Computed values

* monoclinic Y₆BiTe₅ [C2/m]: r2SCAN+rVV10 enthalpy of formation -1.49 eV per atom
* Zn2LaAs2 [P-3m1]: SevenNet-l3i5 (machine-learned potential) enthalpy of formation -0.75 eV per atom